Within r2SCAN, ordered Sr0.25Ca0.75Ag2 [R3m] is found to have an interband ε2 (0.5 eV) of 160, an interband ε2 (0.75 eV) of 49, an interband ε2 (1 eV) of 17, an interband ε2 (1.25 eV) of 8.5, an interband ε2 (1.5 eV) of 6.2 and an interband ε2 (2 eV) of 3.8. LaRuAl4Ge2 [P4/mmm] was studied in r2SCAN, where its interband ε2 (0.5 eV) equals 41, its interband ε2 (0.75 eV) equals 34, its interband ε2 (1 eV) equals 39, its interband ε2 (1.25 eV) equals 35, its interband ε2 (1.5 eV) equals 29 and its interband ε2 (2 eV) equals 23. Within r2SCAN, SrRhZn2 [R-3m] is found to have an interband ε2 (0.5 eV) of 68, an interband ε2 (0.75 eV) of 35, an interband ε2 (1 eV) of 17, an interband ε2 (1.25 eV) of 18, an interband ε2 (1.5 eV) of 17 and an interband ε2 (2 eV) of 16. Within r2SCAN, Y6Au2Al [Immm] is found to have an interband ε2 (0.5 eV) of 76, an interband ε2 (0.75 eV) of 49, an interband ε2 (1 eV) of 35, an interband ε2 (1.25 eV) of 30, an interband ε2 (1.5 eV) of 22 and an interband ε2 (2 eV) of 15. Within r2SCAN, BaCaAu2Ga2 [P-3m1] is found to have an interband ε2 (3 eV) of 4.0 and an interband ε2 (5 eV) of 6.0. La6InSb [P4/mmm] was studied in r2SCAN, where its interband ε2 (3 eV) equals 9.9 and its interband ε2 (5 eV) equals 6.5. Sc3FePd2 [P4/mmm] was studied in r2SCAN, where its interband ε2 (0.5 eV) equals 29, its interband ε2 (0.75 eV) equals 28, its interband ε2 (1 eV) equals 29, its interband ε2 (1.25 eV) equals 24, its interband ε2 (1.5 eV) equals 16 and its interband ε2 (2 eV) equals 10. CaCoGa4 [Pmma] was studied in r2SCAN, where its interband ε2 (3 eV) equals 19 and its interband ε2 (5 eV) equals 9.0. Within r2SCAN, Cu5Sn [C2/m] is found to have an interband ε2 (3 eV) of 9.6 and an interband ε2 (5 eV) of 7.0. Within r2SCAN, PuMgRuRh [F-43m] is found to have an interband ε2 (0.5 eV) of 48, an interband ε2 (0.75 eV) of 41, an interband ε2 (1 eV) of 43, an interband ε2 (1.25 eV) of 40, an interband ε2 (1.5 eV) of 28 and an interband ε2 (2 eV) of 22. Within r2SCAN, Zr5Ga2Se2 [Cmce] is found to have an interband ε2 (0.5 eV) of 74, an interband ε2 (0.75 eV) of 46, an interband ε2 (1 eV) of 34, an interband ε2 (1.25 eV) of 26, an interband ε2 (1.5 eV) of 21 and an interband ε2 (2 eV) of 16. Sc6BBi2 [Fm-3m] was studied in r2SCAN, where its interband ε2 (0.5 eV) equals 52, its interband ε2 (0.75 eV) equals 26, its interband ε2 (1 eV) equals 18, its interband ε2 (1.25 eV) equals 11, its interband ε2 (1.5 eV) equals 11 and its interband ε2 (2 eV) equals 21. Within r2SCAN, Mg2Ir2Ga [Immm] is found to have an interband ε2 (3 eV) of 9.0 and an interband ε2 (5 eV) of 10. Within r2SCAN, Er2Ni12P7 [P-6] is found to have an interband ε2 (3 eV) of 11 and an interband ε2 (5 eV) of 7.1. Within r2SCAN, Sc3As2 [Pnma] is found to have an interband ε2 (0.5 eV) of 56, an interband ε2 (0.75 eV) of 30, an interband ε2 (1 eV) of 19, an interband ε2 (1.25 eV) of 14, an interband ε2 (1.5 eV) of 11 and an interband ε2 (2 eV) of 6.2. Within r2SCAN, ScZrAg6 [Pmm2] is found to have an interband ε2 (0.5 eV) of 77, an interband ε2 (0.75 eV) of 41, an interband ε2 (1 eV) of 28, an interband ε2 (1.25 eV) of 20, an interband ε2 (1.5 eV) of 17 and an interband ε2 (2 eV) of 16. Within r2SCAN, Mg3Ir4Sn [Pmmm] is found to have an interband ε2 (0.5 eV) of 45, an interband ε2 (0.75 eV) of 16, an interband ε2 (1 eV) of 9.8, an interband ε2 (1.25 eV) of 9.5, an interband ε2 (1.5 eV) of 12 and an interband ε2 (2 eV) of 16. BaPd4Sn12 [Im-3] was studied in r2SCAN, where its interband ε2 (0.5 eV) equals 148, its interband ε2 (0.75 eV) equals 91, its interband ε2 (1 eV) equals 57, its interband ε2 (1.25 eV) equals 37, its interband ε2 (1.5 eV) equals 28 and its interband ε2 (2 eV) equals 25. In2Ta2NbS6 [R32] was studied in r2SCAN, where its interband ε2 (3 eV) equals 9.2 and its interband ε2 (5 eV) equals 11. Ba2Au2Al [C2/m] was studied in r2SCAN, where its interband ε2 (3 eV) equals 5.3 and its interband ε2 (5 eV) equals 5.8. Within r2SCAN, Rh2AuAl3 [P4/mmm] is found to have an interband ε2 (3 eV) of 9.3 and an interband ε2 (5 eV) of 5.5. Au3Sn2Bi3 [Cmcm] was studied in r2SCAN+rVV10, where its interband ε2 (0.5 eV) equals 123, its interband ε2 (0.75 eV) equals 91, its interband ε2 (1 eV) equals 74, its interband ε2 (1.25 eV) equals 55, its interband ε2 (1.5 eV) equals 45 and its interband ε2 (2 eV) equals 29. Within r2SCAN, Sc4HfIn5 [P4/mmm] is found to have an interband ε2 (0.5 eV) of 43, an interband ε2 (0.75 eV) of 29, an interband ε2 (1 eV) of 24, an interband ε2 (1.25 eV) of 17, an interband ε2 (1.5 eV) of 14 and an interband ε2 (2 eV) of 17. Th6Si2PTe3 [C2/m] was studied in r2SCAN+rVV10, where its interband ε2 (3 eV) equals 9.5 and its interband ε2 (5 eV) equals 12.